DFT results

Slack's formula on r²SCAN's elastic constants gives MgHfO3 (R3c) a κ$_{L}$ (Slack, 300 K) of 16.7 W m⁻¹ K⁻¹.